Computed values

monoclinic ScSr2SbO6 | r2SCAN | bulk modulus: 159 GPa
MnInO4B (Pnma, #62) | r2SCAN+U | bulk modulus: 141 GPa
ordered InP0.2As0.8 (Imm2, #44) | PET-MAD-S 1.6 (machine-learned potential) | bulk modulus: 57 GPa
GaTa2Zr2B6 (P3m1, #156) | r2SCAN | bulk modulus: 225 GPa
CuNb2 (Fmmm, #69) | r2SCAN | bulk modulus: 161 GPa
Mg2Pt9Zn (P4/mmm) | r2SCAN | bulk modulus: 214 GPa
Cd4TeSe3 (P-43m) | r2SCAN+rVV10 | bulk modulus: 51 GPa
CuBe3AlO5 (P3m1) | r2SCAN+U | bulk modulus: 207 GPa
HfBi12O20 (I23, #197) | r2SCAN | bulk modulus: 60 GPa
ZrK2PoO6 (Fm-3m, #225) | AM05 | bulk modulus: 115 GPa
ordered TiPdGe0.5Si0.5 (R3m, #160) | PBEsol | bulk modulus: 154 GPa
Ti2ZrN3 (Immm, #71) | r2SCAN | bulk modulus: 275 GPa